Simulation summary

Ru₂Tb₅O₁₂ (space group #12), gap: own, wavelength: 193, period: 100, width: 30, height: 150
functional: Meep, on r2SCAN
extinction ratio of the wire-grid polarizer at 193 nm: 30.2 dB
WGP transmittance T at λ = 193 nm: 26 %